{"compound": "intermetallic Co₃PdNi₂", "space_group": "P3m1, No. 156", "method": "DFT (PBE)", "cell volume (6 atoms) [Å³]": 70.71}
{"compound": "LaSSbZn", "space_group": "R-3m, No. 166", "method": "r2SCAN+rVV10", "unit cell volume (hexagonal axes, Z = 6) [Å³]": 638.4, "volume per atom [Å³]": 26.60}